DFT-HSE06 predicts that Li3AgH4Se4 (P2) has a formation energy of -0.57 eV atom⁻¹.